Computed values

[DFT-r2SCAN] CoSi₂ (cobalt disilicide) (#140), at 6 GPa: lowest optical phonon at the zone centre (negative if imaginary) = 184.7 cm⁻¹
[DFT-PBEsol] La₂Cs₂SSe₃ (#156): lowest optical phonon at the zone centre (negative if imaginary) = 32.52 cm⁻¹
[DFT-PBEsol] CrCu2Pd (P4/mmm), on the lattice of CrPt2Pd: lowest optical phonon at the zone centre (negative if imaginary) = 122.2 cm⁻¹
[DFT-r2SCAN] Tl₂CaBr₄ (#12): lowest optical phonon at the zone centre (negative if imaginary) = 25.56 cm⁻¹, mean electronic relative permittivity = 3.786, long-wavelength refractive index (mean over directions) = 1.946
[DFT-HSE06] ScSi₂ (scandium disilicide) (#63): lowest optical phonon at the zone centre (negative if imaginary) = 160.9 cm⁻¹
[PET-OMat-S (machine-learned potential)] SnCoNb (#189): lowest optical phonon at the zone centre (negative if imaginary) = -93.29 cm⁻¹
[DFT-r2SCAN] Ag2CdSiS3Se (Cm): lowest optical phonon at the zone centre (negative if imaginary) = 34.26 cm⁻¹
[PET-OMAD-S (machine-learned potential)] Ga₂Ti₆As (#189): lowest optical phonon at the zone centre (negative if imaginary) = 102.4 cm⁻¹